Computed values

Task: estimate the r2SCAN + spin-orbit coupling result for Mn3FeAs4 [P2/m].
Answer: magnetic hardness parameter 0.53, bound on the energy product 263 kJ/m³ and spin magnetisation 1.15 T